Simulation summary

With r²SCAN, we obtain for Mo3N4 (R-3m) a cell volume V (hexagonal axes, Z = 3) of 204.5 Å³.
Calculations on AuZnRhSc (Pmmm) with GGA-PBEsol yield a conventional cell volume (Z = 1) of 62.34 Å³.
Calculations on CoY3O6 (Cmc2_1) with r²SCAN yield a unit cell volume of 529.6 Å³ and a number of atoms in the cell of 40.
With r²SCAN, we obtain for ReRuBr2Cl4 (C2/m) a cell volume V (Z = 2) of 433.3 Å³ and a volume per atom of 27.08 Å³.
With HSE, we obtain for GaLuRb2BrCl5 (P1) a cell volume of 332.2 Å³ and a number of formula units Z of 1.
Calculations on K2Si4O9 (potassium tetrasilicate) (P6_3/m) with MS2 yield a unit cell volume of 360.6 Å³, a number of formula units Z of 2 and a volume per atom of 12.02 Å³.
Calculations on CdSnMg2S4 (C2/m) with PET-MAD-S 1.6 (machine-learned potential) yield a volume of the conventional unit cell of 320.9 Å³, a number of atoms in the cell of 16 and a volume per atom of 20.05 Å³.
Calculations on RbIF2 (R-3m) with r²SCAN yield a unit cell volume (hexagonal axes, 12 atoms) of 345.5 Å³.
Calculations on Au2GeS3 (Imm2) with GGA-PBEsol yield a conventional cell volume of 259.6 Å³ and a number of formula units Z of 2.
With r²SCAN, we obtain for HfCu4Be (R3m) a conventional cell volume (hexagonal axes, Z = 3) of 223.2 Å³ and a volume per atom of 12.40 Å³.
Calculations on MoNb2ZrAs4 (Pm) with r²SCAN yield a volume of the conventional unit cell of 146.4 Å³, a number of atoms in the cell of 8 and a volume per atom of 18.30 Å³.
With GGA-PBE, we obtain for Ag5TlSe3 (P4/nbm) a unit-cell volume of 406.3 Å³, a number of formula units Z of 2 and a volume per atom of 22.57 Å³.
With HSE, we obtain for Ni3Zr3Ge2Si (P-62m) a volume of the unit cell (9 atoms) of 137.5 Å³ and a volume per atom of 15.28 Å³.
With r²SCAN, we obtain for CaMgS2O8 (P-3m1) a cell volume of 148.2 Å³ and a number of atoms in the cell of 12.
Calculations on SnPbMg2S4 (Cmmm) with PET-OMAD-S (machine-learned potential) yield a cell volume V (16 atoms) of 344.5 Å³ and a volume per atom of 21.53 Å³.
With r²SCAN, we obtain for La36Mo5O66(SO6) (P-1) a unit cell volume of 1811 Å³, a number of atoms in the cell of 114 and a volume per atom of 15.89 Å³.
With SevenNet-l3i5 (machine-learned potential), we obtain for W3V2Nb (Cmmm) a unit cell volume (12 atoms) of 187.5 Å³.
With PET-OMat-S (machine-learned potential), we obtain for Mg3CdS3Te (R3m) a unit cell volume (hexagonal axes) of 631.5 Å³, a number of formula units Z of 3 and a volume per atom of 26.31 Å³.
Calculations on PdCo6Ge4 (P3m1) with GGA-PBEsol yield a conventional cell volume (Z = 1) of 138.3 Å³ and a volume per atom of 12.57 Å³.
Calculations on HgScAu2Si2 (P-6m2) with r²SCAN yield a unit cell volume of 110.9 Å³ and a number of formula units Z of 1.
Calculations on Co2Fe2Ge (R-3m) with r²SCAN yield a unit cell volume (hexagonal axes) of 174.3 Å³ and a number of formula units Z of 3.
Calculations on C15 Fe2Zr (Fd-3m) with PBEsol, at 300 K with vibrations, on the crystal relaxed again in that yield a unit cell volume of 333.6 Å³ and a number of formula units Z of 8.
With RPBE, we obtain for ordered Ga0.875Al0.125P (P3m1) a unit cell volume (16 atoms) of 348.1 Å³.
Calculations on ordered Ga0.25Al0.75As (P-43m) with r²SCAN yield a cell volume of 182.9 Å³, a number of atoms in the cell of 8 and a volume per atom of 22.86 Å³.
Calculations on Ga2S3 (gallium(III) sulfide) (Cm) with r2SCAN+rVV10 yield a cell volume V of 468.4 Å³ and a number of formula units Z of 4.
With DFT-LDA, we obtain for AlInAsP (Pmn2_1) a unit-cell volume of 186.4 Å³ and a number of formula units Z of 2.
With GGA-PBEsol, we obtain for SnIn2Au5 (I4/mmm) a unit cell volume of 310.6 Å³, a number of formula units Z of 2 and a volume per atom of 19.41 Å³.
Calculations on ZnCo2Fe (Fm-3m) with BEEF-vdW yield a conventional cell volume (16 atoms) of 187.8 Å³.
Calculations on La2AgCuAs4 (P-4m2) with MACE-MPA-0 (machine-learned potential) yield a unit cell volume of 175.4 Å³, a number of formula units Z of 1 and a volume per atom of 21.93 Å³.
Calculations on CrLa2N4 (Pnma) with r²SCAN yield a conventional cell volume (Z = 4) of 408.0 Å³.
Calculations on cubic strontium titanate with GGA-PBEsol yield a cell volume V of 59.27 Å³ and a number of formula units Z of 1.
Calculations on zinc blende SnGe with PET-OMAD-S (machine-learned potential) yield a unit cell volume of 228.1 Å³ and a number of formula units Z of 4.